Simulation summary

Task: estimate the DFT-r2SCAN result for Hf₂TiSb [P4/mmm].
Answer: unit-cell volume (4 atoms) 82.65 Å³ and volume per atom 20.66 Å³

Task: estimate the PET-OMat-S (machine-learned potential) result for CaFe2HfO6 [R32].
Answer: conventional cell volume (hexagonal axes, Z = 3) 342.5 Å³

Q: What does Tersoff (force field) give for SiGe [R-3m]?
A: The volume of the conventional unit cell (hexagonal axes) is 255.2 Å³ and the number of atoms in the cell is 12.

Q: What does DFT-r2SCAN give for K₅LiAs₂ [R-3m]?
A: The volume of the unit cell (hexagonal axes) is 775.0 Å³, the number of formula units Z is 3 and the volume per atom is 32.29 Å³.